First-principles data

tetragonal Zn2SiO4 (I4/mmm) was studied in GGA-PBE, where its volume of the unit cell (14 atoms) equals 133.5 Å³ and its volume per atom equals 9.535 Å³.
Within rVV10, orthorhombic NbTe2 (Fmm2) is found to have a volume of the unit cell (12 atoms) of 339.2 Å³.
Within r2SCAN+U, Ni8Cr2O11 (P-1) is found to have a cell volume V (Z = 1) of 198.7 Å³.
Within GGA-PBEsol, cubic SrF2 (Fm-3m) is found to have a cell volume V (Z = 4) of 190.9 Å³.
Within GGA-PBEsol, monoclinic Pd3Ir2PtGe3 (Pm) is found to have a unit cell volume of 133.9 Å³ and a number of formula units Z of 1.
cubic PbSiO3 (Pm-3m) was studied in r²SCAN, where its cell volume V (Z = 1) equals 50.52 Å³.
tetragonal Ag2CuSbSe4 (I-42m) was studied in MACE-MPA-0 (machine-learned potential), where its cell volume (Z = 2) equals 428.6 Å³ and its volume per atom equals 26.79 Å³.
Within r2SCAN+rVV10, monoclinic TeSeO4 (Cc) is found to have a volume of the conventional unit cell of 362.6 Å³ and a number of formula units Z of 4.